{"compound": "KCrP4O12", "space_group": "No. 12", "method": "r2SCAN+U", "cell volume V (Z = 4) [Å³]": 1051}
{"compound": "Sc5InAlN7", "space_group": "No. 8", "method": "DFT-r2SCAN", "conventional cell volume [Å³]": 314.1, "number of atoms in the cell": 28}
{"compound": "hcp metallic silver", "method": "DFT-PBEsol", "conventional cell volume [Å³]": 33.37, "number of atoms in the cell": 2}
{"compound": "CoCrTe", "space_group": "F-43m", "method": "DFT-PBEsol", "unit cell volume (12 atoms) [Å³]": 192.1}
{"compound": "MgSe (magnesium selenide)", "space_group": "No. 136", "method": "DFT (LDA)", "volume of the unit cell (8 atoms) [Å³]": 216.7}
{"compound": "anti-CdI2-type disilver monofluoride", "method": "DFT-r2SCAN", "cell volume V [Å³]": 44.48, "number of formula units Z": 1, "volume per atom [Å³]": 14.83}
{"compound": "MoRu4Co", "space_group": "P-6m2", "method": "DFT-r2SCAN", "unit cell volume (Z = 1) [Å³]": 80.89}
{"compound": "β-Zr", "space_group": "Im-3m", "method": "SevenNet-0 (machine-learned potential)", "unit cell volume (2 atoms) [Å³]": 46.13, "volume per atom [Å³]": 23.07}
{"compound": "tetragonal barium metatitanate", "method": "vdW-DF2", "unit cell volume (Z = 1) [Å³]": 70.95}
{"compound": "ZrI2Cl2", "space_group": "Cmmm", "method": "DFT-PBE", "cell volume V (10 atoms) [Å³]": 422.6}
{"compound": "K4Si2As3P", "space_group": "No. 8", "method": "DFT-PBEsol", "unit cell volume [Å³]": 566.9, "number of formula units Z": 2, "volume per atom [Å³]": 28.34}
{"compound": "AgGaS2 (silver gallium disulfide)", "space_group": "No. 43", "method": "DFT-r2SCAN", "cell volume (32 atoms) [Å³]": 687.8, "volume per atom [Å³]": 21.49}
{"compound": "ordered Mg0.375Cd0.25Zn0.375O", "space_group": "No. 8", "method": "WC", "unit cell volume (32 atoms) [Å³]": 416.8}
{"compound": "elpasolite Na2LiAlH6", "method": "DFT-r2SCAN", "volume of the conventional unit cell (Z = 4) [Å³]": 387.2}
{"compound": "RhCuAl2", "space_group": "No. 225", "method": "PET-OMAD-S (machine-learned potential)", "unit cell volume (16 atoms) [Å³]": 208.3}
{"compound": "Mg3Ga", "space_group": "No. 139", "method": "DFT (LDA)", "cell volume (Z = 2) [Å³]": 155.6}